formula  space group  functional  remark  V/N [Å^3/atom]
TeSe  P1  r²SCAN-L  doubtful: it relaxed to a cell whose proportions differ from the given one's by over 8%  32.3
Ba$_{2}$CoZnN  P4/mmm  HSE06  -  23.6
GeTeSe  C2/m  r²SCAN+rVV10  -  29.0
BaLa4Ag5  P4/mmm  r2SCAN  -  28.9
CuTiTeO$_{5}$  P-1  r²SCAN+rVV10  -  12.0
Sc$_{2}$Ge$_{2}$O$_{7}$  P4$_{3}$2$_{1}$2  PBEsol  -  11.5
Mo2Ru2CoIrSi6  Fmm2  PBEsol  -  15.0
LaAlSn  P-6m2  r2SCAN  -  26.8
HfPd$_{2}$Pt$_{6}$  Immm  r2SCAN  -  15.6
Ru$_{2}$NbIn  P4/mmm  r²SCAN+rVV10  -  16.0
Rb$_{2}$TiBr$_{4}$Cl$_{2}$  I4/mmm  r2SCAN  -  31.2
MgRh$_{6}$Sb$_{4}$  P-6m2  r2SCAN  -  17.8